Crystal	Space group	Method	Result
CsC3N3Se3	C2/c	HSE	theoretical min. direct gap 2.35 eV; theoretical fundamental gap including spin–orbit effects 2.33 eV
CaCuGe₂O₆	P2₁/c	r²SCAN+U	theoretical min. direct gap 2.52 eV
NH₄RbBr₂	I4₁/amd	HSE	theoretical min. direct gap 5.27 eV; theoretical fundamental gap including spin–orbit effects 5.10 eV; theoretical E_g^dir (with SOC) 5.10 eV
Ag₂MgZr₂F₁₄	C2/m	HSE	theoretical min. direct gap 3.06 eV